Calculated properties

AlZr3N5 [Amm2] was studied in r2SCAN, where its unit cell volume equals 881.3 Å³ and its number of formula units Z equals 8.
Cd3Hg3SSe5 [Cm] was studied in Stillinger-Weber (force field), where its unit cell volume (24 atoms) equals 657.9 Å³.
Within PBEsol, cubic GeNbF6 [Fm-3m] is found to have a unit cell volume (Z = 4) of 591.9 Å³.
Within PBE, tetragonal ordered InP0.5As0.5 [P-4m2] is found to have a unit cell volume (4 atoms) of 112.0 Å³.
triclinic CsLiBe2I3Br3 [P1] was studied in r2SCAN+rVV10, where its unit cell volume equals 317.6 Å³ and its number of atoms in the cell equals 10.
Within r2SCAN+U, NH4FeMo2O8 [Pnma] is found to have a unit cell volume of 735.4 Å³ and a number of formula units Z of 4.
Within PBEsol, Ba2SrTi3O9 [Amm2] is found to have a unit cell volume of 374.7 Å³ and a number of atoms in the cell of 30.
tetragonal Pd-Cu-Ag-Sn compound Pd2CuAgSn8 [I4/mmm] was studied in r2SCAN, where its unit cell volume equals 557.4 Å³, its number of formula units Z equals 2 and its volume per atom equals 23.22 Å³.